Simulation summary

With PBEsol, we obtain for wurtzite indium nitride (+4.5% equibiaxial strain in (0001)) a Debye temperature from elastic constants of 369.3 K. Measurements on unstrained InN (wurtzite, P63mc) find a Debye temperature of 660 K (calorimetric, calorimetry).